First-principles data

* La9Co2In3 (P-3m1): DFT (r2SCAN) total magnetic moment 0.00 μB per formula unit
* SrCu2O3 (Cmmm): hybrid DFT (HSE06) total magnetic moment 0.00 μB per formula unit
* pyrochlore Y2Hf2O7 (Fd-3m): r2SCAN+rVV10 total magnetic moment 0.00 μB per formula unit
* alpha-Y2TiO5: r2SCANh total magnetic moment 0.00 μB per formula unit